crystal, space group, method, result
hexagonal NaB, P6₃/mmc, PBEsol, unit-cell volume 59.89 Å³; number of atoms in the cell 4
rhombohedral FeNi, R3̄m, PBEsol, unit cell volume (hexagonal axes) 64.52 Å³; number of formula units Z 3
tetragonal ordered Cs₀.₅Li₀.₅TaO₃, P4/mmm, PBEsol, unit cell volume (10 atoms) 129.5 Å³; volume per atom 12.95 Å³
tetragonal ReAl₂, I4/mmm, r2SCAN, cell volume 86.28 Å³; number of formula units Z 2
trigonal ordered Mg₀.₅Zn₀.₅Se, P3m1, PET-OMAD-S (machine-learned potential), unit-cell volume (4 atoms) 96.98 Å³; volume per atom 24.25 Å³
orthorhombic Hg₃ZnTe₄, Cmmm, PET-MAD-S 1.6 (machine-learned potential), unit-cell volume 440.7 Å³; number of formula units Z 2
orthorhombic RuSi₂, Cmce, PBEsol, unit cell volume 662.9 Å³; number of atoms in the cell 48
tetragonal Zr₅Fe₄Ru, P4/mmm, r2SCAN, volume of the unit cell 164.1 Å³; number of formula units Z 1; volume per atom 16.41 Å³
trigonal Zr₃Pt₂NiGe₃, P3m1, PBEsol, cell volume V 165.1 Å³; number of atoms in the cell 9
tetragonal Sr₂AlTaO₆, P4/mmm, SevenNet-0 (machine-learned potential), cell volume 123.8 Å³; number of formula units Z 1
hexagonal Na₂NbSe₃, P6₃/mcm, r²SCAN+rVV10, conventional cell volume 546.0 Å³; number of atoms in the cell 24
trigonal Be₂Zn₂SeSTe₂, P3m1, PET-OMAD-S (machine-learned potential), unit cell volume 173.1 Å³; number of formula units Z 1
monoclinic Ba₂CPNBr₂, Cm, PBEsol, unit-cell volume 409.7 Å³; number of formula units Z 2
tetragonal Bi₈O₈Te₃S, P4/mmm, PET-OMat-S (machine-learned potential), volume of the conventional unit cell 402.7 Å³; number of atoms in the cell 20; volume per atom 20.14 Å³
tetragonal RuCuAl₄, P4/nmm, PET-OMat-S (machine-learned potential), unit cell volume 198.3 Å³; number of formula units Z 2; volume per atom 16.52 Å³
SrAg2GeS4, I222, r2SCAN, cell volume V (16 atoms) 362.4 Å³